Calculated properties

We ran PET-OMat-S (machine-learned potential) on CaPdRuGe<sub>2</sub> (space group I-4m2) and found that its unit cell volume is 186.3 Å³ and its number of atoms in the cell is 10.

We ran DFT-PBE on Heusler ScCu2Ga (space group Fm-3m) and found that its unit cell volume is 238.1 Å³ and its number of formula units Z is 4.